alpha-PbO (P4/nmm) | rMGGAC | calculated band gap 1.43 eV [experiment: band gap = 1.9 eV (litharge (α, tetragonal))]
CdBe7Si8As4P12 (P1) | HSE06 | calculated band gap 1.54 eV